crystal  symmetry  functional  unit-cell volume (Z = 1) [Å³]
V2Ga2C  P-3m1  r2SCAN  64.15